Formula	Symmetry	System	Functional	Remark	Result
N4NpTm2	No. 55	-	r²SCAN	-	n-type DOS effective mass 2.9 m_0; 300 K effective density of conduction-band states NC 1.2e+20 cm⁻³; energy separation to the next conduction band of the same spin 0.00 eV; hole effective mass mh* 6.1 m_0; DOS effective mass m*_DOS (holes) 7.5 m_0; Nv at room temperature 5.2e+20 cm⁻³
AlTe	R3m	-	r2SCAN+rVV10	-	rate of change of the band gap with pressure -219 meV/GPa; computed volume deformation potential of the band gap aV 4.76 eV; computed direct-gap volume deformation potential aV 0.31 eV; K 21.7 GPa
CaGaRhZn2	No. 44	-	r²SCAN	-	bulk modulus B0 81 GPa
As2F2OSr2Ti2 (101)	No. 139	top layer Sr, then F, from the bulk band edges	r²SCAN	-	CBM depth below vacuum 2.5 eV
C6Cs2FeLiN6	No. 225	-	r²SCAN	-	E_above_hull 117 meV/atom; cohesive energy (E_coh) 5.33 eV per atom; calculated density 2.76 g cm⁻³
AsLiMo2O9	No. 59	-	r²SCAN	-	C11 128 GPa; C12 33.7 GPa; C13 33.6 GPa; C22 155 GPa; C23 28.4 GPa; C33 74.3 GPa
AsBeCsO4	No. 33	-	diffusion Monte Carlo on cohesion (with LDA's fixed nodes, against r2SCAN)	-	cohesive energy correction ΔE_coh from diffusion quantum Monte Carlo -0.01 eV per atom
Ca3Bi2Te6	R-3m	-	r2SCAN+U	-	G-modulus 17 GPa; Young's modulus of elasticity 41 GPa
BaAg3Ga2	P6/mmm	-	r²SCAN	-	Ba 5p electron count per atom (filled states) 6.0; mean energy of the filled barium 5p states measured from the Fermi level -13.97 eV; Ag 4d electron count per atom (filled states) 9.8; mean energy of the filled silver 4d states measured from the Fermi level -5.14 eV; Ga 4s electron count per atom (filled states) 1.5; mean energy of the filled gallium 4s states measured from the Fermi level -6.21 eV
In3Pt4Y2	No. 164	-	r2SCAN+rVV10	-	density of states within about 0.2 eV of the Fermi energy 0.443 states/eV per atom
BaTi30Tc28	P4/mmm	-	r²SCAN	-	maximum local magnetic moment 0.11 μB; saturation magnetization 0.01 T; magnitude of the spin polarisation of the Fermi-level density of states 2 %; energy change from FM to the most stable non-FM ordering 7 meV per magnetic atom
GeSeSn4Te4	No. 160	p-type transport	r2SCAN + spin-orbit coupling	The undoped crystal's own electrons and holes change the coefficient by 10 μV/K or more up to 10¹⁸ per cm³ at 300 K, up to 10¹⁹ at 600 K and up to 10²⁰ at 900 K, and the second set's often at heavier doping and lower temperature too. Those values, of which some even have their sign reversed, hang on the gap, and on giving electrons and holes the same relaxation time. r2SCAN usually makes a gap too narrow. HSE06 gives these bands a gap of 0.17 eV	thermopower S with 1e+19 carriers/cm³ at 900 K 39 uV/K; thermopower S with 1e+20 carriers/cm³ at 900 K 185 uV/K; thermopower S with 1e+21 carriers/cm³ at 900 K 85 uV/K
gamma′-trinickel aluminide	-	-	r²SCAN	-	g(EF) 0.51 per eV per atom
Fe2PdPt6	No. 12	-	r²SCAN	-	volume per atom 15 Å3/atom
GaAs0.75Sb0.25/AlAs heterojunction on a (001) GaAs substrate	-	-	HSE06 + spin-orbit coupling	-	conduction band offset Ec(AlAs) − Ec(GaAs0.75Sb0.25) 0.0470 eV; valence band offset Ev(GaAs0.75Sb0.25) − Ev(AlAs) 0.983 eV; computed bandgap of GaAs0.75Sb0.25 0.941 eV; computed bandgap of AlAs 1.97 eV
CdN3O6Tl	No. 146	-	HSE	-	computed band-gap energy 3.8 eV